First-principles data

formula; symmetry; theory; remark; result
Cu5Pt4Ge; No. 2; DFT (r2SCAN); -; "elastic stiffness constant C44 81.1 GPa; elastic stiffness constant C55 57.7 GPa; elastic stiffness constant C66 56.3 GPa; elastic stiffness constant C14 11.6 GPa; elastic stiffness constant C15 24.3 GPa; elastic stiffness constant C16 -13.9 GPa"
AuCuCa2As2; No. 187; DFT (r2SCAN); -; "elastic stiffness constant C11 163 GPa; elastic stiffness constant C12 74.8 GPa; elastic stiffness constant C13 28.1 GPa; elastic stiffness constant C33 86.4 GPa; elastic stiffness constant C44 30.5 GPa"
SnZn3; No. 2; DFT (r2SCAN); -; "elastic stiffness constant C24 -3.8 GPa; elastic stiffness constant C25 3.8 GPa; elastic stiffness constant C26 5.8 GPa; elastic stiffness constant C34 -6.2 GPa; elastic stiffness constant C35 -1.7 GPa; elastic stiffness constant C36 1.1 GPa"
Au3CuBa2; No. 69; DFT (r2SCAN); -; "elastic stiffness constant C44 18.3 GPa; elastic stiffness constant C55 22.6 GPa; elastic stiffness constant C66 23.1 GPa"
copper germanium sulfide; No. 43; DFT (r2SCAN); -; "elastic stiffness constant C11 138 GPa; elastic stiffness constant C12 38.7 GPa; elastic stiffness constant C13 66.7 GPa; elastic stiffness constant C22 144 GPa; elastic stiffness constant C23 66.7 GPa; elastic stiffness constant C33 113 GPa"
qtz-C8H4F6N4Zn; -; r²SCAN+rVV10; -; "elastic stiffness constant C11 18.1 GPa; elastic stiffness constant C12 13.5 GPa; elastic stiffness constant C13 25.8 GPa; elastic stiffness constant C33 66.8 GPa; elastic stiffness constant C44 6.2 GPa"
SrYCuSe3; Cmcm; DFT (r2SCAN); elastically unstable; "elastic stiffness constant C44 -0.9 GPa; elastic stiffness constant C55 31.3 GPa; elastic stiffness constant C66 40.0 GPa"
Zr5S2; No. 15; DFT (r2SCAN); -; "elastic stiffness constant C44 60.6 GPa; elastic stiffness constant C55 42.3 GPa; elastic stiffness constant C66 32.3 GPa; elastic stiffness constant C15 1.3 GPa; elastic stiffness constant C25 4.1 GPa; elastic stiffness constant C35 -6.3 GPa"
K3Cu2HP4O14; P-1; DFT (r2SCAN); -; "elastic stiffness constant C44 16.0 GPa; elastic stiffness constant C55 32.5 GPa; elastic stiffness constant C66 27.1 GPa; elastic stiffness constant C14 0.9 GPa; elastic stiffness constant C15 -6.7 GPa; elastic stiffness constant C16 0.4 GPa"
Y3SrS4; No. 65; DFT (r2SCAN); -; "elastic stiffness constant C11 151 GPa; elastic stiffness constant C12 24.0 GPa; elastic stiffness constant C13 83.8 GPa; elastic stiffness constant C22 210 GPa; elastic stiffness constant C23 23.0 GPa; elastic stiffness constant C33 151 GPa"
NiCu2F6; No. 12; r²SCAN+U; -; "elastic stiffness constant C44 56.9 GPa; elastic stiffness constant C55 46.5 GPa; elastic stiffness constant C66 20.5 GPa; elastic stiffness constant C15 3.4 GPa; elastic stiffness constant C25 1.0 GPa; elastic stiffness constant C35 15.0 GPa"
perovskite TmLaO3; -; DFT (r2SCAN); -; "elastic stiffness constant C44 73.1 GPa; elastic stiffness constant C55 74.9 GPa; elastic stiffness constant C66 81.8 GPa"
(ClF2)(BF4); P21/c; r²SCAN+rVV10; -; "elastic stiffness constant C44 11.4 GPa; elastic stiffness constant C55 5.6 GPa; elastic stiffness constant C66 13.2 GPa; elastic stiffness constant C15 0.3 GPa; elastic stiffness constant C25 2.8 GPa; elastic stiffness constant C35 -0.3 GPa"
α-barium pentafluoroaluminate; -; DFT (r2SCAN); -; "elastic stiffness constant C11 50.9 GPa; elastic stiffness constant C12 39.7 GPa; elastic stiffness constant C13 13.9 GPa; elastic stiffness constant C22 85.7 GPa; elastic stiffness constant C23 39.6 GPa; elastic stiffness constant C33 133 GPa"
SnSrF4; No. 129; r²SCAN+rVV10; -; "elastic stiffness constant C11 119 GPa; elastic stiffness constant C12 -6.1 GPa; elastic stiffness constant C13 25.4 GPa; elastic stiffness constant C33 36.2 GPa; elastic stiffness constant C44 10.1 GPa; elastic stiffness constant C66 14.5 GPa"
ordered Hf0.5Zr0.5O2; No. 4; DFT (r2SCAN); -; "elastic stiffness constant C44 89.1 GPa; elastic stiffness constant C55 129 GPa; elastic stiffness constant C66 91.8 GPa; elastic stiffness constant C15 4.1 GPa; elastic stiffness constant C25 0.9 GPa; elastic stiffness constant C35 0.2 GPa"
Ga2PtSc8; No. 12; DFT (r2SCAN); -; "elastic stiffness constant C44 60.0 GPa; elastic stiffness constant C55 23.6 GPa; elastic stiffness constant C66 47.7 GPa; elastic stiffness constant C15 4.0 GPa; elastic stiffness constant C25 -0.1 GPa; elastic stiffness constant C35 -8.1 GPa"
Ni4Co2La3; No. 12; DFT (r2SCAN); -; elastic stiffness constant C46 -1.2 GPa
Au3Ag2Pt2; No. 12; DFT (r2SCAN); -; elastic stiffness constant C46 -6.3 GPa
Pd6Mg2BP; No. 2; DFT (r2SCAN); -; "elastic stiffness constant C11 187 GPa; elastic stiffness constant C12 96.0 GPa; elastic stiffness constant C13 110 GPa; elastic stiffness constant C22 205 GPa; elastic stiffness constant C23 118 GPa; elastic stiffness constant C33 190 GPa"
Cu4IrZr; No. 216; DFT (r2SCAN); -; "elastic stiffness constant C11 306 GPa; elastic stiffness constant C12 138 GPa; elastic stiffness constant C44 67.5 GPa"
Zn2Ru3La5; No. 199; DFT (r2SCAN); -; "elastic stiffness constant C11 109 GPa; elastic stiffness constant C12 55.4 GPa; elastic stiffness constant C44 15.2 GPa"
Ru2La5; No. 15; DFT (r2SCAN); -; "elastic stiffness constant C44 15.7 GPa; elastic stiffness constant C55 14.8 GPa; elastic stiffness constant C66 10.3 GPa; elastic stiffness constant C15 0.5 GPa; elastic stiffness constant C25 -3.8 GPa; elastic stiffness constant C35 -7.1 GPa"
Ca2Au3Al4Ge2; Cmmm; DFT (r2SCAN); -; "elastic stiffness constant C11 121 GPa; elastic stiffness constant C12 80.3 GPa; elastic stiffness constant C13 52.3 GPa; elastic stiffness constant C22 159 GPa; elastic stiffness constant C23 57.1 GPa; elastic stiffness constant C33 125 GPa"